Simulation summary

Crystal	Space group	Functional	Remark	Result
tetragonal Al8 Sc1	I4/mmm, #139	r²SCAN	-	lightness (L*) 91; a* coordinate in CIELAB color space -1; CIELAB yellow-blue coordinate b* 1; C* (CIELAB color) 1
CoRhZnGe	F-43m	r²SCAN	-	maximum local spin magnetic moment μ_spin within a sphere 1.27 μB
crystalline NbTiC2 on amorphous Al2O3 with 4.5 O/nm² between them	-	r²SCAN	a learned potential made the glass; this method failed its lab check	effective work function 4.090 eV
elpasolite (NH4)2NaCrF6	-	r2SCAN + SOC	-	orbital moment of Cr for a-axis magnetisation -0.025 μB
tetragonal Pd1 Y2 Zn7	P-4m2, #115	r²SCAN	-	mean Bader effective charge Q_B of Y 1.72 e; mean Bader effective charge Q_B of Pd -0.90 e; mean Bader effective charge Q_B of Zn -0.36 e
rhombohedral I6 In2 Rb1 Y1	R3, #146	SevenNet-l3i5 (machine-learned potential)	doubtful: it relaxed to a cell whose proportions differ from the given one's by over 8%	cell volume per atom 55.5 A^3/atom
CuBe2GaSe4	I-42m	strained cells' levels (r2SCAN, without spin-orbit coupling)	-	hole deformation potential 1.3 eV
trigonal Bi4 In2 S9	P-3c1, #165	HSE06 + SOC	-	undoped electrical conductivity over relaxation time at 600 K 0.00073 ×10¹⁸ per Ω m s; undoped electrical conductivity over relaxation time at 900 K 0.021 ×10¹⁸ per Ω m s
hexagonal Ba1 Ga2 Pt3	P6/mmm, #191	r²SCAN	-	spectral width of the hyperbolic regime 0.00 eV; mean ε2 over 800–2500 nm (interband only, no Drude term) 35
trigonal As1 P1 Sb2 Zr4	P-3m1, #164	PBEsol + SOC	-	superconducting critical temperature T_c at μ* = 0.10 0.00 K; superconducting critical temperature T_c at μ* = 0.16 0.00 K
rhombohedral B2 O6 Sr1 Y1	R-3, #148	r²SCAN	-	partial DOS of Sr 4d states at E_F per eV and Sr atom 0.061; partial DOS of Y 4d states at E_F per eV and Y atom 0.13; partial DOS of B 2p states at E_F per eV and B atom 0.008; partial DOS of O 2p states at E_F per eV and O atom 0.88
monoclinic Ba1 Ga2 O6 Ti1	C2/c, #15	r²SCAN	-	effective mass m_n* for electrons 3° away from the c axis 0.49 mₑ; effective mass of electrons at an angle of 3° to the normal of the (100) plane 0.85 mₑ; electron effective mass along [010] 0.87 mₑ
hexagonal Mo1 Ni3	P63/mmc, #194	GGA-PBEsol	-	density of states N(E) averaged over approximately E_F ± 0.4 eV 1.077 states/eV per atom
monoclinic Ce1 Na3 Sb2 Te6	C2/m, #12	r2SCAN+rVV10 shifted to the HSE06 gap	-	long-wavelength refractive index 3.11; high-frequency dielectric constant 9.68; real refractive index (589 nm) 3.64; long-wavelength birefringence 0.320; birefringence at a wavelength of 589 nm 0.570; threshold energy for direct absorption of 1 per micrometer 2.62 eV
orthorhombic Bi2 Ge2 Mg5	Cmce, #64	r²SCAN	-	D(E_F) with spin-orbit interaction 0.22 per eV per atom
hexagonal Al3 Hf3 Ir1 Pd2	P-62m, #189	r²SCAN	-	bare conduction-electron plasma energy E_p 3.73 eV; smallest principal Drude plasma energy ħω_p 2.32 eV; ħω of the lowest plasmon 8.45 eV; solar absorptance at zero transmittance 45 %; visible light transmission (VLT) through a 10 nm film 22 %; spectral width of the hyperbolic regime 0.00 eV